DFT results

Calculations on PdNbTi2 [Cmmm] with MACE-MPA-0 (machine-learned potential) yield a cell volume (Z = 2) of 133.6 Å³.
Calculations on GaZnAu4Ce [I-4m2] with HISS yield a unit cell volume of 266.3 Å³, a number of formula units Z of 2 and a volume per atom of 19.02 Å³.
With DFT (r2SCAN), we obtain for OsLa16O16Se3S8 [Cm] a unit cell volume (88 atoms) of 1811 Å³.
With Stillinger-Weber (force field), we obtain for Zn2Cd3S5 [Imm2] a cell volume of 453.7 Å³ and a number of formula units Z of 2.
Calculations on Zn7Ni5Ca [Imm2] with DFT (r2SCAN) yield a volume of the unit cell of 351.0 Å³ and a number of atoms in the cell of 26.
Calculations on AsAlN2 [P3m1] with PET-OMat-S (machine-learned potential) yield a conventional cell volume (4 atoms) of 58.68 Å³.
Calculations on Rh2MgCaO5 [P2_1/m] with DFT (r2SCAN) yield a unit-cell volume of 762.5 Å³, a number of formula units Z of 8 and a volume per atom of 10.59 Å³.
With DFT-PBEsol, we obtain for GaInPAs [Pmm2] a unit cell volume of 95.86 Å³, a number of formula units Z of 1 and a volume per atom of 23.96 Å³.
With DFT-PBEsol, we obtain for SnFeSc3 [Pm-3m] a volume of the unit cell (5 atoms) of 105.8 Å³ and a volume per atom of 21.16 Å³.
Calculations on Ce(CO3)F (cerium fluorocarbonate) [P-62m] with DFT (r2SCAN) yield a volume of the conventional unit cell of 219.2 Å³, a number of formula units Z of 3 and a volume per atom of 12.18 Å³.
Calculations on AlLi2Ti [Fm-3m] with MACE-MPA-0 (machine-learned potential) yield a volume of the conventional unit cell (Z = 4) of 234.1 Å³.
With DFT-PBE, we obtain for rutile ruthenium dioxide a unit-cell volume of 63.77 Å³ and a number of atoms in the cell of 6.
With DFT (r2SCAN), we obtain for Cu2PbSiS4 [I-42m] a unit cell volume (Z = 2) of 321.3 Å³ and a volume per atom of 20.08 Å³.
Calculations on Zr3Y2Ge4 [P2_1/c] with DFT (r2SCAN) yield a unit-cell volume of 377.1 Å³ and a number of formula units Z of 2.
With MACE-MPA-0+D3(BJ) (machine-learned potential), we obtain for NbTaSrBa3O9 [P3m1] a unit-cell volume (Z = 1) of 237.6 Å³.
Calculations on ZnW2 [Cmme] with OFR2 yield a unit cell volume (Z = 4) of 181.8 Å³.